DFT-HSE06 gives the lithium lanthanum selenide LiLaSe2 in R-3m a computed band gap of 2.5 eV.
HSE12s gives Sc4ZrCd5 in P4/mmm a computed band gap of 0.0 eV.